C₁₈H₁₉Cl₂FeN₆O₃S₂ (Cc) was studied in rVV10 (remark: doubtful: the run may have ended in a false, metastable or unconverged electronic or spin state; another spin order may be lower), where its magnetic moment equals 5.00 μB/formula unit.
SnNiPF (P4/mmm) was studied in LDA+U (remark: another spin order may be lower), where its magnetic moment equals 0.98 μB/formula unit.
Within r²SCAN+U, BaLa3Cr3TiO12 (Pmmm) is found to have a magnetic moment of 0.00 μB/formula unit.
Ag₁₁Mg₁₁Fe₃AlO₃F₃₉ (R3) was studied in r2SCAN meta-GGA, where its magnetic moment equals 0.00 μB/formula unit.
Sc6Cr2CN (Fm-3m) was studied in GGA-PBE (remark: another spin order may be lower), where its magnetic moment equals 9.84 μB/formula unit.
UNiGa (P-62m) was studied in r2SCAN meta-GGA, where its magnetic moment equals 0.00 μB/formula unit.
MnGeO₃ ilmenite was studied in r²SCAN+U, where its magnetic moment equals 0.00 μB/formula unit.
Sr₄PbTe₅ (I4/m) was studied in r²SCAN+rVV10, where its magnetic moment equals 0.00 μB/formula unit.
TiSi₃C₃Sn (P3m1) was studied in GGA-PBEsol, where its magnetic moment equals 0.31 μB/formula unit.
CuPbVF7 (C2) was studied in r2SCAN meta-GGA (remark: another spin order may be lower), where its magnetic moment equals 2.89 μB/formula unit.
Within PBEsol+SOC, MnSn₂ (P4/mmm) (remark: not the ground state) is found to have a magnetic moment of 3.01 μB/formula unit.
Within r2SCAN meta-GGA, Ba2CaY2C3 (P63/mmc) is found to have a magnetic moment of 0.00 μB/formula unit.
Rh₁₆Ge₁₅B (Pm) was studied in r2SCAN meta-GGA, where its magnetic moment equals 0.00 μB/formula unit.
Ca₆Ni₂₃ (Fm3̄m) was studied in r2SCAN meta-GGA, where its magnetic moment equals 10.74 μB/formula unit.
Within r2SCAN meta-GGA, Sr₂Rh₄NiSb₃ (P4̄m2) is found to have a magnetic moment of 1.12 μB/formula unit.
Sr₃Ga₂TiO₈ (P2₁) was studied in r2SCAN meta-GGA, where its magnetic moment equals 0.00 μB/formula unit.